Computed values

Co2NiSi (I-4m2) by r²SCAN → unit cell volume 84.08 Å³, number of formula units Z 2